Simulation summary

- Li2In2AlGe2As (Imm2, orthorhombic): r²SCANh volume of the unit cell 343.2 Å³, number of atoms in the cell 16